First-principles data

r2SCAN+rVV10 and r2SCAN predicts that BaThBr6 [Pmma] has an α_h of 6.15 and a mean longitudinal optical phonon energy of 20 meV.
r2SCAN+rVV10 and r2SCAN predicts that SrCa2SnSe4 [P2/m] has an α_h of 2.64, a binding energy E_pol of a hole polaron of 59 meV, a m* (hole polaron) of 1.3 m_0 and a mean longitudinal optical phonon energy of 21 meV.
r2SCAN+rVV10 and r2SCAN gives Ba2SrAs2 [#14] an α_h of 2.69, a binding energy E_pol of a hole polaron of 47 meV, a m* (hole polaron) of 2.3 m_0 and a mean longitudinal optical phonon energy of 17 meV.
r2SCAN gives Ge7Si9 [Pm] an α_h of 0.002, a binding energy E_pol of a hole polaron of 0.032 meV, a m* (hole polaron) of 0.19 m_0 and a mean longitudinal optical phonon energy of 17 meV.